Computed values

crystal	space group	system	theory	result
ZnSnSbAs	Cc	Li on Zn's site	r²SCAN+rVV10 with HSE06 band edges	transition level above valence band (0/-1) 0.01 eV; transition level below conduction band (0/-1) 0.50 eV
Zn₂GaPN₄	I4̄	Nᵢ	r²SCAN with HSE06 band edges	transition level above valence band (+1/0) 1.91 eV; transition level below conduction band (+1/0) 1.97 eV; transition level above valence band (0/-1) 2.75 eV; transition level below conduction band (0/-1) 1.13 eV